DFT results

compound; space group; method; remark; C44 [GPa]; Voigt-Reuss-Hill Poisson ratio ν_VRH; longitudinal acoustic velocity (polycrystalline average) [km s⁻¹]; speed of sound (shear waves, polycrystal) [km s⁻¹]; Debye temperature from elastic constants [K]
TaNb2B6; R-3m; PET-OMAD-S (machine-learned potential); -; 221.7; 0.209; 7.604; 4.612; 727.3
TiFeIr6; P-6m2; SevenNet-0 (machine-learned potential); not the ground state; 54.96; 0.398; 4.573; 1.882; 262.2
W2RuPt; I4/mmm; SevenNet-l3i5 (machine-learned potential); -; 116.9; 0.383; 4.775; 2.077; 280.8